Calculated properties

W6Ge (Cmcm)
functional: r2SCAN
conventional cell volume (28 atoms): 456.7 Å³
volume per atom: 16.31 Å³

monoclinic PoS5Tl12 (C2/m)
functional: r2SCAN+rVV10
conventional cell volume: 1124 Å³
number of atoms in the cell: 36